At the r2SCAN meta-GGA level, Y2Pt4AuGe3 (P-4m2) shows a V$_{zz}$(Y) of 6.64 ×10²¹ V/m² and an asymmetry parameter of the electric field gradient at Y of 0.27. At the r²SCAN+rVV10 level, Rb$_2$PdTe$_2$ (rubidium palladium telluride) (Immm) shows an elastic stiffness C11 of 69.8 GPa, an elastic stiffness C12 of 19.0 GPa, an elastic stiffness C13 of 10.9 GPa, an elastic stiffness C22 of 37.9 GPa, an elastic stiffness C23 of 15.2 GPa and an elastic stiffness C33 of 41.4 GPa. According to r2SCAN meta-GGA, Cu2TeSe3 (Cc) has an energy above hull (E$_{hull}$) of 57 meV per atom, a cohesive energy of 3.02 eV per atom, a calculated density of 5.83 g/cm^3 and an E$_{form}$ (SOC) of -0.079 eV per atom. According to r2SCAN meta-GGA, Sc2ZrGa (P4/mmm) has a bare plasma frequency ω$_{pl}$ of 3.52 eV, a root mean square (RMS) electron velocity on the Fermi surface of 3.57 ×10⁵ m/s, a ρλ of 14.9 ×10⁻¹⁶ Ω m², a minimum plasma energy ħω_p of 3.45 eV, a highest plasma frequency ω$_p$ in any direction of 3.66 eV and a resistivity–mean free path product along the best axis of 14.0 ×10⁻¹⁶ Ω m². According to HSE06 hybrid DFT, intermetallic ZrNbBi (I4/mmm) (remark: without LO-TO splitting) has a highest phonon wavenumber at q = 0 (without LO–TO splitting) of 224 cm-1. At the GAM level, intermetallic ZrNbZn$_6$ (P4/mmm) shows an E$_f$ of -0.14 eV per atom. According to r2SCAN meta-GGA, K2Pt (Fm-3m) has a Froehlich coupling parameter of the electron polaron of 1.86, an electron-polaron binding energy E$_b$ of 29 meV, a polaron mass for electrons of 0.71 m_e, a hole Fröhlich parameter α$_h$ of 7.30 and a mean polar LO phonon energy of 15 meV. According to r2SCAN meta-GGA, CsRbGa2As2O7 (Imm2) has a mean atoms-in-molecules (AIM) charge on Cs of 0.89 e, a mean atoms-in-molecules (AIM) charge on Rb of 0.89 e, a mean atoms-in-molecules (AIM) charge on Ga of 1.94 e, a mean atoms-in-molecules (AIM) charge on As of 1.72 e and a mean atoms-in-molecules (AIM) charge on O of -1.30 e.